Computed values

## Pt2TeBr2 (I-4m2), temperature: 300, carriers: electrons, doping: 19
derived from HSE06 and from r2SCAN's bands with HSE06's correction to the gap (with spin-orbit coupling) results
theoretical band gap in the presence of spin-orbit coupling: 1.83 eV

## LiAgS (F-43m), temperature: 300, carriers: holes, doping: 19
r2SCAN's bands with HSE06's correction to the gap (with spin-orbit coupling) results
theoretical band gap in the presence of spin-orbit coupling: 1.49 eV

## TlErTe2 (R-3m), temperature: 600, carriers: holes, doping: 19
r²SCAN results
remark: 4f levels left out
theoretical band gap in the presence of spin-orbit coupling: 0.68 eV

## CuBSe2 (P-4m2), temperature: 300, carriers: holes, doping: 19
derived from HSE06 and from r2SCAN's bands with HSE06's correction to the gap (with spin-orbit coupling) results
theoretical band gap in the presence of spin-orbit coupling: 1.27 eV

## ZnBe4Se5 (R3m), temperature: 300, bands: hse06, carriers: holes, doping: 19
derived from HSE06 and from r2SCAN's bands fitted to HSE06's (with spin-orbit coupling) results
theoretical band gap in the presence of spin-orbit coupling: 2.90 eV

## scheelite-type AgReO4, gap: HSE06, wavelength: 1550, thickness: 500
HSE06 (with r2SCAN's spin-orbit coupling added) results
theoretical band gap in the presence of spin-orbit coupling: 3.53 eV
theoretical Eg^dir − Eg (with SOC): 0.11 eV

## Rb2PtS2 (Immm), temperature: 300, bands: hse06, carriers: holes, doping: 19
derived from HSE06 and from r2SCAN's bands fitted to HSE06's (with spin-orbit coupling) results
theoretical band gap in the presence of spin-orbit coupling: 2.38 eV

## SmBiO2S (P3m1), temperature: 300, carriers: holes, doping: 19
derived from HSE06 and from r2SCAN's bands with HSE06's correction to the gap (with spin-orbit coupling) results
remark: 4f levels left out
theoretical band gap in the presence of spin-orbit coupling: 2.68 eV